{"compound": "CuFeO5As", "space_group": "#15", "method": "r2SCAN+rVV10", "computed band gap [eV]": 1.27}
{"compound": "Si2H(OH)", "space_group": "Cm", "method": "r2SCAN+rVV10", "net magnetic moment [μB/atom]": 0.00}
{"compound": "ScLiCs2Br6", "space_group": "#164", "method": "r2SCAN with spin-orbit coupling, ΔSCF scaled to measurement", "energy of Bi³⁺'s A band in absorption [eV]": 3.28}
{"compound": "AlAgPtRu", "space_group": "#216", "method": "PET-OMAD-S (machine-learned potential)", "volume [Å³/atom]": 14.6}
{"compound": "Na2Si3O7", "space_group": "C2/c", "method": "DFT (r2SCAN)", "computed least direct gap [eV]": 5.74}
{"compound": "TlCu2Sc", "space_group": "#225", "method": "linear response in r2SCAN", "electron-phonon coupling λ": 0.34}
{"compound": "Mo2Zr Laves phase", "method": "DFT-PBEsol", "lattice constant a [Å]": 7.530, "density [g/cm³]": 8.808, "mean distance to the nearest neighbour [Å]": 2.816, "shortest distance from Mo to its first shell of neighbours [Å]": 2.662, "longest distance from Mo to its first shell of neighbours [Å]": 2.662, "expt.": "a = 7.588 Å (C15), density = 8605 kg/m³ (C15 Laves, polycrystal, X-ray density)"}
{"compound": "Co4KO8", "space_group": "#87", "method": "DFT (r2SCAN)", "remark": "the magnetic order is undecided", "largest atomic moment [μB]": 0.51, "magnetisation [T]": 0.00, "size of the spin polarisation at Fermi level [%]": 0.0, "lead of parallel spins over the best other order [meV per magnetic atom]": -2}
{"compound": "AlB2N3", "space_group": "I-4m2", "system": "(100) surface, 5.4 Å film", "method": "WC", "computed smallest direct gap [eV]": 2.811}
{"compound": "CuBaAs", "space_group": "#194", "method": "DFT-PBE", "net magnetic moment [μB/atom]": 0.00}
{"compound": "Mg6GeZnSe8", "space_group": "C2/m", "method": "HSE06@PBE", "computed band gap [eV]": 1.23}
{"compound": "TiZrSi", "space_group": "#160", "method": "DFT-PBEsol", "formation energy [eV/atom]": -0.29}